Simulation summary

* HgInGa4Se8 (space group P-42m), -0.5% biaxial strain in the (001) plane: r2SCAN strain perpendicular to the (001) plane 0.655 %
* In₂AuTi₃ (space group P4/mmm, #123), +1.5% biaxial strain in the (001) plane: r2SCAN strain perpendicular to the (001) plane -1.535 %
* tristrontium aluminate (Sr₃Al₂O₆) (space group I4/mmm, #139), +1.6% biaxial strain in the (001) plane: r2SCAN strain perpendicular to the (001) plane -0.813 %
* SrFeCoSi2 (space group I-4m2), +1.5% biaxial strain in the (001) plane: r2SCAN strain perpendicular to the (001) plane -1.375 %